Formula  Symmetry  Theory  Remark  Result
C₃N₃Cl₃  C2/c  HSE06+D3  -  volume of the unit cell (Z = 4) 626.8 Å³
Pd₃Bi  Pmmn  PET-MAD-S 1.6 (machine-learned potential)  -  volume of the unit cell (Z = 2) 138.7 Å³
PrNiGe3  I4mm  r2SCAN  -  unit cell volume (Z = 2) 185.5 Å³
Mg3Al2O6  R-3m  r2SCAN  -  unit-cell volume (hexagonal axes) 1308 Å³; number of formula units Z 12; volume per atom 9.910 Å³
Sn₅As₂Te₂  P3̄m1  r2SCAN+rVV10  -  volume of the conventional unit cell (Z = 1) 251.5 Å³
V₃Cu₂  Fmmm  PBEsol  doubtful: it relaxed to a cell whose proportions differ from the given one's by over 8%  conventional cell volume (20 atoms) 247.1 Å³
NiIr₃Sb₁₂  R3̄  r2SCAN+rVV10  -  unit cell volume (hexagonal axes) 1195 Å³; number of atoms in the cell 48; volume per atom 24.89 Å³
MnSe₂O₅  C2/c  r2SCAN+U+rVV10  -  unit-cell volume 442.2 Å³; number of formula units Z 4